DFT results

We ran r2SCAN with independent particles and HSE06's gap, at 795 nm on AgThNTe in P4/nmm, tetragonal (gap: HSE06, wavelength: 795, thickness: 500) and found that its refractive index at 795 nm (for photon energies below the direct gap) is 3.20 and its double refraction at 795 nm (if that is longer than the direct-gap wavelength) is 0.095.